Simulation summary

| Formula | Symmetry | System | Theory | Longest Hf–neighbour distance in the first coordination sphere [Å] | out-of-plane strain ε⊥ for the (001) orientation [%] |
|---|---|---|---|---|---|
| HfAlGe | Cmcm | (001) plane strained biaxially by +1.5% | DFT-r2SCAN | 3.337 | -1.301 |